Simulation summary

Tl2PoCl6 (P21/c) was studied in r²SCAN+rVV10, where its Tl-site V_zz equals 3.63 ×10²¹ V/m², its η_Q(Tl) equals 0.62, its Po-site V_zz equals 0.74 ×10²¹ V/m² and its η_Q(Po) equals 0.99.

Within DFT-r2SCAN, orthorhombic Ni₂LuLaSi₄ (Amm2, orthorhombic) is found to have a La-site V_zz of 6.26 ×10²¹ V/m², a η_Q(La) of 0.47, a La quadrupolar coupling magnitude of 31.2 MHz, a highest NQR transition frequency for La of 6.53 MHz, a Lu-site V_zz of 4.82 ×10²¹ V/m² and a η_Q(Lu) of 0.43.

monoclinic Pt₄NbHf (C2/m, monoclinic) was studied in DFT-r2SCAN, where its Hf-site V_zz equals -2.69 ×10²¹ V/m², its Hf quadrupolar coupling magnitude equals 219 MHz, its highest NQR transition frequency for Hf equals 46.8 MHz, its Nb-site V_zz equals 1.36 ×10²¹ V/m² and its η_Q(Nb) equals 0.43.

Sr3Au3Si (C2/m) was studied in DFT-r2SCAN, where its Si-site V_zz equals 0.96 ×10²¹ V/m².

Within DFT-r2SCAN, trigonal Al₂CrV₆ (P3̄m1, trigonal) is found to have a Cr-site V_zz of 0.48 ×10²¹ V/m², a η_Q(Cr) of 0.75, a Cr quadrupolar coupling magnitude of 1.73 MHz, a highest NQR transition frequency for Cr of 0.941 MHz, an Al-site V_zz of -1.22 ×10²¹ V/m² and a η_Q(Al) of 0.33.

Within DFT-r2SCAN, NaAmNb4O12 (I4/mmm) is found to have a Na-site V_zz of 0.052 ×10²¹ V/m², a η_Q(Na) of 0.00, a Na quadrupolar coupling magnitude of 0.130 MHz, a highest NQR transition frequency for Na of 0.065 MHz, a Nb-site V_zz of 4.06 ×10²¹ V/m² and a η_Q(Nb) of 0.70.

HfTiGa2 (P4/mmm) was studied in DFT-r2SCAN, where its Hf-site V_zz equals 7.16 ×10²¹ V/m², its η_Q(Hf) equals 0.06, its Hf quadrupolar coupling magnitude equals 584 MHz, its highest NQR transition frequency for Hf equals 125 MHz, its Ti-site V_zz equals 3.14 ×10²¹ V/m² and its η_Q(Ti) equals 0.08.

hexagonal Sn₆Nb₆Y (P6/mmm, hexagonal) was studied in DFT-r2SCAN, where its Y-site V_zz equals -2.98 ×10²¹ V/m², its η_Q(Y) equals 0.00, its Nb-site V_zz equals -11.1 ×10²¹ V/m², its η_Q(Nb) equals 0.92, its Nb quadrupolar coupling magnitude equals 85.6 MHz and its highest NQR transition frequency for Nb equals 13.2 MHz.

Within DFT-r2SCAN, tetragonal PtNi₃Sc₂Si₄ (P4̄m2, tetragonal) is found to have a Sc-site V_zz of 1.78 ×10²¹ V/m², a η_Q(Sc) of 0.01, a Sc quadrupolar coupling magnitude of 9.48 MHz and a highest NQR transition frequency for Sc of 2.03 MHz.

Within DFT-r2SCAN, orthorhombic Mo₂WNb₂ (Cmcm, orthorhombic) is found to have a W-site V_zz of 3.63 ×10²¹ V/m² and a η_Q(W) of 0.09.

orthorhombic Sc₂Cu₃CsS₅ (Cmcm, orthorhombic) was studied in DFT-r2SCAN, where its Cs-site V_zz equals 10.5 ×10²¹ V/m², its η_Q(Cs) equals 0.37, its Cs quadrupolar coupling magnitude equals 0.870 MHz, its highest NQR transition frequency for Cs equals 0.184 MHz, its Sc-site V_zz equals -1.57 ×10²¹ V/m² and its η_Q(Sc) equals 0.44.

Within r²SCAN+rVV10, rhombohedral SnBi₂BaS₆ (R3, rhombohedral) is found to have a Ba-site V_zz of 8.60 ×10²¹ V/m², a η_Q(Ba) of 0.00, a Ba quadrupolar coupling magnitude of 49.1 MHz, a highest NQR transition frequency for Ba of 24.5 MHz, a Sn-site V_zz of -0.72 ×10²¹ V/m² and a η_Q(Sn) of 0.00.